Simulation summary

Formula; Symmetry; System; Functional; Remark; Result
B7CrNb3; Cmcm; -; r2SCAN; -; "energy above hull 1 meV/atom; cohesive energy 6.71 eV/atom; states at Fermi level 0.27 per eV per atom; unenhanced Sommerfeld coefficient 7.0 mJ/(mol K²); density 6.66 g/cm³"
MgSrZn17; R3m; -; r2SCAN; -; "energy above hull 86 meV/atom; cohesive energy 1.60 eV/atom; states at Fermi level 0.29 per eV per atom; unenhanced Sommerfeld coefficient 12.9 mJ/(mol K²); density 6.75 g/cm³"
beta′-lithium nickel phosphate (LiNiPO4); -; -; harmonic phonons (r2SCAN+U, with PBEsol+U's Born charges); -; "vibrational entropy at 298 K by r2SCAN+U 103.6 J/(mol K); harmonic heat capacity at 298 K by r2SCAN+U 116.2 J/(mol K); lowest phonon among the waves that double the cell (negative if imaginary) by r2SCAN+U 102 cm⁻¹; ratio of the lowest phonon gap's upper edge to its lower (1 if there is no gap) by r2SCAN+U 1.05; highest phonon at Γ without the LO shift by r2SCAN+U 1146 cm⁻¹; most imaginary phonon (negative, or 0 if there is none) by r2SCAN+U 0 cm⁻¹"
AlCa3Ga3; C2/m; -; r2SCAN; -; "energy above hull 4 meV/atom; cohesive energy 3.14 eV/atom; states at Fermi level 0.50 per eV per atom; unenhanced Sommerfeld coefficient 8.26 mJ/(mol K²); density 3.49 g/cm³"
AsBaF; Cmcm; -; r2SCAN+rVV10; -; "vibrational entropy (50 K) 15.6 J/(mol K); vibrational entropy (100 K) 43.2 J/(mol K); vibrational entropy (200 K) 84.9 J/(mol K); vibrational entropy (298 K) 112.5 J/(mol K); vibrational entropy (600 K) 163.5 J/(mol K); vibrational entropy (1000 K) 201.3 J/(mol K)"
BBr5Sc4; C2/m; -; r2SCAN; -; "energy above hull 0.0 meV/atom; cohesive energy 4.46 eV/atom; states at Fermi level 0.44 per eV per atom; unenhanced Sommerfeld coefficient 10.3 mJ/(mol K²); density 4.16 g/cm³"
LaPtSb; P6_3/mmc; -; r2SCAN+rVV10; -; "energy above hull 0.0 meV/atom; cohesive energy 5.71 eV/atom; states at Fermi level 0.24 per eV per atom; unenhanced Sommerfeld coefficient 1.71 mJ/(mol K²); density 10.04 g/cm³; formation energy with spin-orbit coupling -1.300 eV/atom"
B2PuRh3; P6/mmm; -; r2SCAN; -; "energy above hull 0.0 meV/atom; cohesive energy 6.02 eV/atom; states at Fermi level 0.43 per eV per atom; unenhanced Sommerfeld coefficient 6.00 mJ/(mol K²); density 12.05 g/cm³; formation energy with spin-orbit coupling -0.693 eV/atom"
a-C (density 2.484 g/cm³); -; -; r2SCAN+rVV10; a learned potential made the glass; "vibrational entropy at 300 K 0.624 k_B per atom; zero-point energy 166 meV/atom"
Pt6Ti5Zn; Immm; -; r2SCAN; -; "energy above hull 37 meV/atom; cohesive energy 5.85 eV/atom; states at Fermi level 0.64 per eV per atom; unenhanced Sommerfeld coefficient 18.1 mJ/(mol K²); density 13.45 g/cm³; formation energy with spin-orbit coupling -0.923 eV/atom"
Si6VW2; I4/mmm; (110) surface, 4.5 Å film; PBEsol+DMFT; -; electronic heat capacity coefficient γ 28.944 mJ/(mol K²)
Al2O6W; P4_2/mnm; -; r2SCAN; -; "vibrational entropy (50 K) 3.6 J/(mol K); vibrational entropy (100 K) 19.8 J/(mol K); vibrational entropy (200 K) 70.2 J/(mol K); vibrational entropy (298 K) 122.4 J/(mol K); vibrational entropy (600 K) 247.5 J/(mol K); vibrational entropy (1000 K) 354.6 J/(mol K)"
Cu2Al3; -; -; r2SCAN; -; "volume change on forming from the elements 2.93 %; heat of formation -93.0 kJ/mol; energy above competing phases -0.90 kJ/mol; Young's modulus 168 GPa; bulk modulus 118 GPa; shear modulus 67 GPa"
LaPtRhSn2; P4/nmm; -; r2SCAN; -; "energy above hull 0.0 meV/atom; cohesive energy 5.24 eV/atom; states at Fermi level 0.46 per eV per atom; unenhanced Sommerfeld coefficient 5.40 mJ/(mol K²); density 10.08 g/cm³; formation energy with spin-orbit coupling -0.911 eV/atom"
B6BrK3O10; R3m; -; r2SCAN; -; "vibrational entropy (50 K) 32 J/(mol K); vibrational entropy (100 K) 102 J/(mol K); vibrational entropy (200 K) 224 J/(mol K); vibrational entropy (298 K) 326 J/(mol K); vibrational entropy (600 K) 570 J/(mol K); vibrational entropy (1000 K) 794 J/(mol K)"
Ta2RhB2; P4/mbm; -; r2SCAN; -; "energy above hull 79 meV/atom; cohesive energy 7.46 eV/atom; states at Fermi level 0.49 per eV per atom; unenhanced Sommerfeld coefficient 5.85 mJ/(mol K²); density 13.68 g/cm³; formation energy with spin-orbit coupling -0.717 eV/atom"